Calculated properties

compound & space group & method & result \\
\hline
tetragonal Al2HfO6Sr & I-42m & PBEsol & volume of the conventional unit cell 201.1 Å³; number of formula units Z 2 \\
tetragonal BGaP2 & P-4m2 & HSE06 & volume of the conventional unit cell 62.40 Å³; number of atoms in the cell 4; volume per atom 15.60 Å³ \\
tetragonal Li2WO4 (lithium tungstate) & I-42d & PBE & cell volume V (28 atoms) 366.2 Å³; volume per atom 13.08 Å³ \\
cubic perovskite strontium germanate & - & rev-vdW-DF2 & cell volume V (5 atoms) 56.15 Å³ \\
tetragonal BaBrLuTe2 & P4/mmm & PBEsol & conventional cell volume 177.6 Å³; number of atoms in the cell 5 \\
orthorhombic GeO7Sb2 & Pnma & r²SCAN+rVV10 & unit cell volume (Z = 4) 470.0 Å³ \\
tetragonal BaCaGeTe4 & I-4 & r²SCAN+rVV10 & unit cell volume (Z = 2) 506.9 Å³ \\
Ca3ZnN & Pm-3m & PET-MAD-S 1.6 (machine-learned potential) & unit cell volume 114.1 Å³; number of atoms in the cell 5 \\
monoclinic KMo3Te9 & Cm & r²SCAN+rVV10 & unit cell volume 791.2 Å³; number of formula units Z 2; volume per atom 30.43 Å³ \\
orthorhombic CoCu2Pd6 & Immm & MACE-MPA-0 (machine-learned potential) & volume of the conventional unit cell (Z = 2) 258.5 Å³ \\
LaCu3Sb2 & P4/nmm & r²SCAN+rVV10 & volume of the unit cell (12 atoms) 249.0 Å³ \\
trigonal C5Si3Zr2 & P3m1 & PBEsol & cell volume 125.8 Å³; number of atoms in the cell 10 \\
hexagonal AlBN2 & P-62m & r²SCAN+rVV10 & conventional cell volume (Z = 3) 132.9 Å³ \\
hexagonal GeNi2Zr & P63/mmc & r2SCAN & cell volume 113.9 Å³; number of formula units Z 2; volume per atom 14.24 Å³ \\
monoclinic Fe3Ni2 & C2/m & EAM (force field) & volume of the unit cell 116.0 Å³; number of formula units Z 2 \\
Hf2ZrPd4Sb4 & I-42m & r2SCAN & unit cell volume (Z = 2) 499.8 Å³ \\
hexagonal TaAs2 (tantalum diarsenide) & P6222 & PBEsol & unit cell volume (9 atoms) 147.4 Å³ \\
monoclinic AlGaPtSiSr & C2 & PET-OMat-S (machine-learned potential) & volume of the unit cell 200.6 Å³; number of atoms in the cell 10; volume per atom 20.06 Å³ \\
monoclinic NbRh & P2/m & r2SCAN & volume of the unit cell (6 atoms) 94.04 Å³ \\
trigonal Ag2Cu7 & P-31m & r²SCAN+rVV10 & cell volume 114.1 Å³; number of atoms in the cell 9 \\
trigonal Mn11O21Ta4 & P-3c1 & r²SCAN+U & cell volume V 849.6 Å³; number of atoms in the cell 72 \\
tetragonal GeN2Na2 & I4/mmm & CHGNet 0.3.0 (machine-learned potential) & unit-cell volume (10 atoms) 156.2 Å³ \\
tetragonal FeNi6Pt & P4/mmm & EAM (force field) & cell volume 89.48 Å³; number of formula units Z 1 \\
monoclinic Co3MoNi3 & P21/m & r2SCAN & volume of the conventional unit cell 470.4 Å³; number of atoms in the cell 42; volume per atom 11.20 Å³ \\